| Formula | Symmetry | Method | Unit cell volume [Å³] | Number of formula units Z |
|---|---|---|---|---|
| cubic IrSr₂ | Fm3̄m, no. 225 | PBEsol | 361.9 | 4 |